{"compound": "cobalt silicide (Co₅Si₃)", "space_group": "P6₃/mcm, No. 193", "method": "DFT (r2SCAN)", "shear elastic modulus [GPa]": 88.4, "elastic modulus (E) [GPa]": 231, "Poisson ratio": 0.31, "crystal density [g/cm³]": 7.20, "bulk modulus −V(∂P/∂V) [GPa]": 197, "A_U": 0.20}
{"compound": "Ga2TeSe2", "space_group": "Cc", "system": "holes", "method": "HSE06 + spin-orbit coupling", "(PF/τ)_max (300 K) [×10¹⁰ W/(m K² s)]": 4.0, "(PF/τ)_max (600 K) [×10¹⁰ W/(m K² s)]": 12, "(PF/τ)_max (900 K) [×10¹⁰ W/(m K² s)]": 22}
{"compound": "intermetallic Fe₂Ni₉Al", "space_group": "P4/mmm, No. 123", "method": "DFT (r2SCAN)", "shortest Fe–Ni bond length [Å]": 2.47, "shortest Ni–Ni distance [Å]": 2.47, "shortest Ni–Al bond length [Å]": 2.49}
{"compound": "trigonal LN", "system": "+2.4% shear strain between [0001] and [1-100]", "method": "DFT-PBEsol", "energy difference ΔE with respect to the unstrained lattice [meV atom⁻¹]": 1.101, "shear stress component [GPa]": 1.398}
{"compound": "intermetallic Zr₅Fe₂Au", "space_group": "I4/mcm, No. 140", "method": "DFT (r2SCAN)", "Fermi-level density of states g(E_F) in the presence of SOC [per eV per atom]": 0.81}
{"compound": "C₄H₁₂CaO₁₀", "space_group": "P1̄, No. 2", "method": "hybrid DFT (HSE06)", "computed lowest direct bandgap [eV]": 6.24, "computed electronic band gap E_g with SOC included [eV]": 6.14}
{"compound": "ordered W₀.₇₅Mo₀.₂₅S₁.₂₅Se₀.₇₅", "space_group": "P3m1, No. 156", "method": "DFT-PBEsol", "computed min. direct gap [eV]": 1.162}
{"compound": "scandium aluminum boride (Sc₂AlB₆)", "space_group": "P6/mmm, No. 191", "system": "spin-orbit: if heavy", "method": "DFT (r2SCAN)", "r2SCAN resistivity of a square wire of width 8 nm at 300 K, including any spin-orbit correction [μΩ cm]": 18.8}
{"compound": "2H-aluminium phosphide(112̄0)", "system": "7.7 Å film", "method": "HSE06@PBE", "surface ionization energy [eV]": 6.3}
{"compound": "nevskite (bismuth monoselenide)", "system": "(0001) face, outermost layer Se, subsurface Bi, Se, Bi, Se and Bi", "method": "r²SCAN+rVV10", "E_vac − E_F [eV]": 4.9}
{"compound": "Si(NH₂)₂F₂", "space_group": "C2/m, No. 12", "method": "r²SCAN+rVV10", "cell volume per atom [Å³/atom]": 7}
{"compound": "ordered Ga₀.₆Al₀.₄P₀.₄Sb₀.₆", "space_group": "R3m, No. 160", "method": "DFT (r2SCAN)", "softest optical mode frequency at q = 0 (negative if unstable) [cm^-1]": 38.02}
{"compound": "ordered Mg₀.₅Hg₀.₅S", "space_group": "P3m1, No. 156", "system": "neutral Mg monovacancy (V_Mg), Mg-rich", "method": "DFT (r2SCAN)", "change in total magnetization [Bohr magnetons]": 0.0}
{"compound": "intermetallic Hf₅Ga₄", "space_group": "P6₃/mcm, No. 193", "method": "MACE-MPA-0 (machine-learned potential)", "E_form [eV/atom]": -0.5}
{"compound": "Ba3ScIr2O9", "space_group": "P63/mmc", "system": "neutral O vacancy", "method": "DFT (r2SCAN)", "change in total supercell magnetisation on introducing a vacancy [Bohr magnetons]": 0.12}
{"compound": "W2MoAl", "space_group": "Ama2", "method": "DFT-PBEsol", "remark": "without LO-TO splitting", "top zone-centre optical mode [cm^-1]": 355}
{"compound": "Sc₂B₃C", "space_group": "Pmm2, No. 25", "method": "DFT (r2SCAN)", "remark": "metallic, and in good metals electrons carry most of the heat", "Pugh's ratio B/G": 0.98, "longitudinal elastic wave velocity (v_l) [km s⁻¹]": 11.4, "transverse sound velocity [km s⁻¹]": 7.47, "mean sound velocity v_m [km s⁻¹]": 8.18, "Debye characteristic temperature [K]": 1152, "glass limit of κ_lat [W/mK]": 3.3}
{"compound": "amorphous Sc0.9Zr0.1O1.55 on 4H-SiC", "method": "r²SCAN with hybrid band edges", "remark": "a learned potential made the glass; this method failed a lab check: barrier for electrons", "electron injection barrier [eV]": 0.708}
{"compound": "palladium copper germanide (PdCu₄₇Ge₆)", "space_group": "P1, No. 1", "method": "DFT (r2SCAN)", "cell volume per atom [Å³/atom]": 12}
{"compound": "yttrium tungsten nitride (YWN₃)", "space_group": "Cmcm, No. 63", "system": "(001) face, 12.0 Å film", "method": "r²SCAN+rVV10+SOC", "surface electron affinity χ [eV]": 4.9}
{"compound": "calcium silver ruthenium oxide (Ca₂Ag₃RuO₆)", "space_group": "C2/m, No. 12", "system": "at 600 K", "method": "DFT (r2SCAN)", "lattice thermal conductivity κ_L of an individual 100 nm crystallite along the a axis [W/mK]": 2.3, "intragrain lattice thermal conductivity along b for a grain size of 100 nm [W/mK]": 2.2, "intragranular κ_lat along the c axis (grain size 100 nm) [W/mK]": 3.0}
{"compound": "CuPS₃", "space_group": "C2/m, No. 12", "method": "r²SCAN+rVV10", "copper electric field gradient (V_zz) [×10²¹ V/m²]": -0.36, "asymmetry parameter of the electric field gradient at Cu": 0.37, "Cu quadrupolar coupling constant C_Q (absolute value) [MHz]": 1.91, "position of the highest-frequency peak in the copper NQR spectrum [MHz]": 0.979, "phosphorus electric field gradient (V_zz) [×10²¹ V/m²]": -1.40, "asymmetry parameter of the electric field gradient at P": 0.08}
{"compound": "LiTaF6", "space_group": "C2/m", "system": "on the lattice of LiVF6", "method": "DFT-PBEsol", "softest optical mode frequency at q = 0 (negative if unstable) [cm^-1]": -42.55, "average electronic part of the relative permittivity": 2.191, "n_∞ (orientational average)": 1.480}
{"compound": "In5As2Sb3", "space_group": "Imm2", "system": "-1.5% biaxial strain in the (001) plane", "experiment": "unstrained InAs0.4Sb0.6 (alloy, F-43m): optical gap = 0.1 eV (298 K, approximate composition of gap minimum; may be raised by Moss-Burstein shift, optical absorption)", "method": "HISS", "computed bandgap [eV]": 0.5}
{"compound": "BaCaCuZn4Ge3", "space_group": "Pmm2", "system": "1 + 1 superlattice", "method": "DFT (r2SCAN)", "mean Ba–neighbor distance (16 nearest neighbors) [Å]": 3.414}
{"compound": "intermetallic Ti₄Nb₄Mo₇Pb", "space_group": "Cmmm, No. 65", "system": "middle pair", "method": "vdW-DF3-opt1", "remark": "doubtful: it includes the strain energy of another functional's geometry", "pair association energy (negative favors association) [eV]": -0.013}
{"compound": "Na3Mn2BiO6", "space_group": "C2/m", "method": "DFT-PBEsol", "largest local spin magnetic moment μ_spin [Bohr magnetons]": 3.467}
{"compound": "Y2(CN2)3", "space_group": "R-3c", "system": "Mn on Y's site", "method": "r²SCAN with HSE06 band edges", "unpaired-electron count n_unp at a net charge of +1": 3, "unpaired-electron count n_unp at a net charge of 0": 4, "unpaired-electron count n_unp at a net charge of -1": 5}
{"compound": "intermetallic FeNiPt₂", "space_group": "P4/mmm, No. 123", "method": "DFT (r2SCAN)", "magnetic moment per atom [μ_B/atom]": 1.3}
{"compound": "CdAt₂", "space_group": "R3̄m, No. 166", "method": "DFT-PBEsol", "remark": "doubtful", "harmonic mean of the directional hole effective masses [m_0]": 0.747}
{"compound": "cobalt palladium platinum sulfide (CoPd₂PtS₆)", "space_group": "R3̄, No. 148", "method": "DFT-PBEsol", "cell volume per atom [Å³/atom]": 17}
{"compound": "magnesium zinc silicide (MgZnSi)", "space_group": "Pnma, No. 62", "method": "DFT (r2SCAN)", "shortest Zn–Si bond length [Å]": 2.49, "shortest Mg–Si bond length [Å]": 2.69}